Calculated properties

When TiMg (P4/nmm) is calculated with PET-MAD-S 1.6 (machine-learned potential), the unit cell volume is 78.90 Å³, the number of formula units Z is 2 and the volume per atom is 19.72 Å³.
When AgPtCu2 (P2/c, no. 13) is calculated with PET-MAD-S 1.6 (machine-learned potential), the unit cell volume (8 atoms) is 113.0 Å³ and the volume per atom is 14.12 Å³.
When Fr2LiPuI6 (Fm-3m, no. 225) is calculated with r²SCAN+U, the unit cell volume (Z = 4) is 1806 Å³.
When CuAsTeSe (Pmc21, no. 26) is calculated with r²SCAN+rVV10, the unit cell volume is 399.7 Å³ and the number of formula units Z is 4.
We ran PBEsol on KSnGaF6 (P312, no. 149) and found that its unit cell volume is 142.3 Å³ and its number of formula units Z is 1.
When Cs5BaTaP4 (Cc) is calculated with r²SCAN+rVV10, the unit cell volume (Z = 4) is 1655 Å³.
We ran HSE06 on Sr2SnS3 (C2/c, no. 15) and found that its unit cell volume is 647.0 Å³ and its number of formula units Z is 4.
When Y2Fe12Co5 (R-3m, no. 166) is calculated with r2SCAN, the unit cell volume (hexagonal axes) is 769.5 Å³ and the number of atoms in the cell is 57.
We ran PBE on Mn4CoNi3Al4Si4 (P-43m, no. 215) and found that its unit cell volume (16 atoms) is 181.6 Å³.
We ran PBE0 on thallium fluoride (Pbcm, no. 57) and found that its unit cell volume is 200.2 Å³ and its number of formula units Z is 4.
We ran r2SCAN on Zn4P2Se (P42/nmc, no. 137) and found that its unit cell volume is 272.3 Å³ and its number of atoms in the cell is 14.
When SbP3 (R3) is calculated with LDA, the unit cell volume (hexagonal axes, 12 atoms) is 251.7 Å³.
When NiAg (P63/mmc, no. 194) is calculated with EAM (force field), the unit cell volume is 58.15 Å³ and the number of formula units Z is 2.
We ran RPBE on RhNiAl2 (P4/mmm, no. 123) and found that its unit cell volume (4 atoms) is 52.80 Å³.
When CdMnTe2 (P4/mmm) is calculated with LDA (remark: not the ground state), the unit cell volume (Z = 1) is 99.15 Å³.
We ran r2SCAN on wollastonite-1A (calcium metasilicate) and found that its unit cell volume is 397.2 Å³ and its number of atoms in the cell is 30.
We ran PBEsol on iron platinum (Pmma, no. 51) and found that its unit cell volume (Z = 2) is 53.17 Å³ and its volume per atom is 13.29 Å³.
We ran PBEsol on Ca4P2O (I4/mmm) and found that its unit cell volume is 295.2 Å³ and its number of formula units Z is 2.
When Mg2CdZnTe4 (I-42m, no. 121) is calculated with r2SCAN, the unit cell volume is 1048 Å³, the number of formula units Z is 4 and the volume per atom is 32.74 Å³.
We ran r2SCAN on Ti4WAl3 (P4/mmm, no. 123) and found that its unit cell volume (Z = 1) is 127.6 Å³ and its volume per atom is 15.95 Å³.
We ran r2SCAN on CdIn2Te2Se2 (C2, no. 5) and found that its unit cell volume is 461.4 Å³ and its number of formula units Z is 2.
When NpRh2Si2 (I4/mmm) is calculated with r2SCAN, the unit cell volume (10 atoms) is 166.3 Å³.
We ran PBE on NaSbF6 (Fm-3m) and found that its unit cell volume (32 atoms) is 637.1 Å³.
When chalcopyrite MgSnP2 is calculated with PET-OMat-S (machine-learned potential), the unit cell volume (Z = 4) is 408.9 Å³.
We ran PBE on hexagonal close-packed lutetium and found that its unit cell volume (2 atoms) is 58.25 Å³.
We ran MACE-MPA-0 (machine-learned potential) on SrIr2 (Fd-3m) and found that its unit cell volume is 465.0 Å³ and its number of atoms in the cell is 24.
We ran r²SCAN+rVV10 on TiWO2(PO4)2 (P1, no. 1) and found that its unit cell volume is 165.5 Å³ and its number of atoms in the cell is 14.
When ScZr2N3 (Immm, no. 71) is calculated with PBEsol, the unit cell volume is 138.7 Å³ and the number of formula units Z is 2.
We ran PBEsol on NbMo2Al6 (C222) and found that its unit cell volume (18 atoms) is 280.2 Å³ and its volume per atom is 15.57 Å³.
When LaCdPb (P63mc, no. 186) is calculated with r2SCAN, the unit cell volume is 173.6 Å³, the number of atoms in the cell is 6 and the volume per atom is 28.93 Å³.
When CaCoRu2B2 (Cmmm, no. 65) is calculated with r2SCAN, the unit cell volume is 151.1 Å³ and the number of atoms in the cell is 12.
We ran PBEsol on BaMo6S8 Chevrel phase and found that its unit cell volume (hexagonal axes) is 846.0 Å³ and its number of formula units Z is 3.